Simulation summary

r²SCAN gives Sc$_{2}$Zn$_{3}$Sn (Fmmm, orthorhombic) a net spin moment (with spin-orbit coupling) of 0.43 μB per formula unit. r²SCAN gives Li$_{3}$LaCe$_{2}$S$_{6}$ (C2/m, monoclinic) a site moments (Ce) of 0.99 μB.